crystal	symmetry	theory	unit cell volume (Z = 1) [Å³]
alpha-CsCl	#221	r²SCAN	70.91